First-principles data

Crystal & Space group & System & Functional & Remark & Net moment [μB per atom] \\
\hline
BiBeSiBO$_6$ & Pca2$_1$, no. 29 & - & r2SCAN meta-GGA & - & 0.00 \\
rutile MoO2 & P42/mnm & - & PBEsol+U+SOC & - & 0.66 \\
CoNiPdInSb & Pmm2 & 1 + 1 superlattice & DFT (PBEsol) & - & 0.07 \\
Co5Pt6 & Immm & - & r2SCAN meta-GGA & - & 1.16 \\
Mg17Zn9NiO27 & R3m & - & r2SCAN meta-GGA & the magnetic order is undecided & 0.04 \\
Mg$_2$Zr$_4$Ti & Cmmm, no. 65 & - & r2SCAN meta-GGA & - & 0.00 \\
Na3Y3TcO8 & R-3m & - & r2SCAN meta-GGA & - & 0.00 \\
Li$_5$Cr$_2$O$_8$ & P$\bar{1}$, no. 2 & - & r2SCAN+U & - & 0.07 \\
trirutile Cr$_2$MoO$_6$ & - & - & r2SCAN+U & - & 0.00 \\
Sc2O3 & Amm2 & - & r2SCAN meta-GGA & - & 0.00 \\
BaSrMgP$_2$ & Cmc2$_1$, no. 36 & - & r2SCAN+rVV10 & - & 0.00 \\
La$_2$MgHfO$_6$ & P2$_1$/c, no. 14 & - & HSE06 hybrid DFT & - & 0.00 \\
Nb2CrFe3 & P63/mmc & +1.2% uniaxial strain along [0001] & HISS & - & 1.24 \\
FeTaO4 & I41md & - & r2SCAN+U & - & 0.00 \\
UAu$_2$Ge$_2$ & I4/mmm, no. 139 & - & DFT (PBEsol) & not the ground state & 0.55 \\
Y$_2$MgPdO$_5$ & P2$_1$, no. 4 & - & r2SCAN meta-GGA & - & 0.00 \\
Sr$_7$Ni$_2$Pd$_{15}$ & P$\bar{3}$m1, no. 164 & - & DFT (PBEsol) & the magnetic order is undecided & 0.00 \\
Mg$_{14}$ZnMnO$_{16}$ & P4/mmm, no. 123 & - & r2SCAN+U & - & 0.00 \\
Li$_3$MnPu$_2$S$_6$ & C2/m, no. 12 & - & r2SCAN meta-GGA & - & 0.33 \\
AuCrS2 & R-3m & -2% biaxial strain in the (10-10) plane & r2SCAN50 & - & 0.00 \\
Cr$_2$HfZrTa$_2$C$_6$ & Pmm2, no. 25 & 1/1 superlattice & DFT (PBEsol) & - & 0.32 \\
eta-Ti$_4$Cu$_2$O & - & - & r2SCAN meta-GGA & - & 0.32 \\
NaPH2 & C2/c & - & r2SCAN+rVV10 & - & 0.00 \\
Fe2CoAlC & P4/mmm & at 1.5 GPa & DFT-LDA & - & 0.09 \\